First-principles data

According to DFT-PBEsol, HoCu2Si2 (I4/mmm) (remark: other calculations of this phase find no net moment) has a magnetic moment of 3.65 μB per formula unit.

According to r²SCAN+rVV10, HfBeZn (P63/mmc) has a magnetic moment of 0.00 μB per formula unit.

According to PBEsol+SOC, K2MnF4 (I4/mmm) (remark: other calculations of this phase find no net moment) has a magnetic moment of 5.00 μB per formula unit.

According to HSEsol, BaSrMn2O6 (P63/mmc) (remark: not the ground state) has a magnetic moment of 6.0 μB per formula unit.

At the DFT-r2SCAN level, InMn7N2 (P4/mmm, No. 123) shows a magnetic moment of 20.06 μB per formula unit.

According to OFR2, Fe2AlB2 (Cmmm) has a magnetic moment of 2.74 μB per formula unit.

At the r²SCAN+U+rVV10 level, manganese(II) bromide (MnBr2) (P-3m1, No. 164) shows a magnetic moment of 0.00 μB per formula unit.

At the DFT (LDA) level, Rb2ReCl6 (Fm-3m) (remark: other calculations of this phase find no net moment) shows a magnetic moment of 3.00 μB per formula unit.

At the r²SCAN+U+rVV10 level, Cl6Ga2I2Mn (C2/m, No. 12) shows a magnetic moment of 5.00 μB per formula unit.

At the HSEsol level, CsN2Ta (I-42d, No. 122) shows a magnetic moment of 0.00 μB per formula unit.

At the DFT-r2SCAN level, full-Heusler AlCo2Fe shows a magnetic moment of 5.01 μB per formula unit.

At the DFT-PBE level, SrTcSi (P4/nmm) shows a magnetic moment of 0.00 μB per formula unit.